First-principles data

Formula & Symmetry & Case & Functional & Result \\
\hline
Li4Sb3Si & Im-3m & - & DFT (r2SCAN) & lowest principal plasma energy 8.90 eV; ratio of the two largest principal plasma energies (smaller/larger) 1; flat-surface solar absorptance 6 %; visible light transmission (VLT) at 10 nm film thickness 40 %; negative of the ratio of the real to the imaginary part of the permittivity at 532 nm 9.04; optical reflectivity at a wavelength of 532 nm 95 % \\
Ba3NaO2 & Pmmn & wavelength: 633, thickness: 10 & DFT (r2SCAN) & lowest principal plasma energy 1.69 eV; ratio of the two largest principal plasma energies (smaller/larger) 0.79; width of the transparency window above the lowest plasmon 0.87 eV; optical reflectivity at a wavelength of 633 nm 41 %; negative of the ratio of the real to the imaginary part of the permittivity at 633 nm 0.32; CIE L* 66 \\
Ba2NiO4 & I4/mmm & - & DFT (r2SCAN) & lowest principal plasma energy 0.87 eV; ratio of the two largest principal plasma energies (smaller/larger) 1; flat-surface solar absorptance 67 %; visible light transmission (VLT) at 10 nm film thickness 74 %; negative of the ratio of the real to the imaginary part of the permittivity at 633 nm 0.00; optical reflectivity at a wavelength of 633 nm 37 % \\
MoNbS4 & Pm & - & DFT (r2SCAN) & lowest principal plasma energy 0.40 eV; ratio of the two largest principal plasma energies (smaller/larger) 0.72; flat-surface solar absorptance 66 %; visible light transmission (VLT) at 10 nm film thickness 43 %; negative of the ratio of the real to the imaginary part of the permittivity at 633 nm 0.00; optical reflectivity at a wavelength of 633 nm 33 % \\
CaY3Te4 & Pm-3m & - & DFT (r2SCAN) & lowest principal plasma energy 4.99 eV; ratio of the two largest principal plasma energies (smaller/larger) 1; flat-surface solar absorptance 49 %; visible light transmission (VLT) at 200 nm film thickness 13 %; negative of the ratio of the real to the imaginary part of the permittivity at 555 nm 0.00; optical reflectivity at a wavelength of 555 nm 5 % \\
GeAs3Se6 & R3 & wavelength: 2070, thickness: 10 & DFT (r2SCAN) & lowest principal plasma energy 1.32 eV; ratio of the two largest principal plasma energies (smaller/larger) 1; optical reflectivity at a wavelength of 2070 nm 38 %; negative of the ratio of the real to the imaginary part of the permittivity at 2070 nm 0.00; CIE L* 67; redness (a*) -2 \\
Hf3N16Sc8ZnZr4 & R-3m & - & DFT (r2SCAN) & lowest principal plasma energy 3.61 eV; ratio of the two largest principal plasma energies (smaller/larger) 1; flat-surface solar absorptance 42 %; visible light transmission (VLT) at 10 nm film thickness 88 %; negative of the ratio of the real to the imaginary part of the permittivity at 633 nm 1.41; optical reflectivity at a wavelength of 633 nm 59 % \\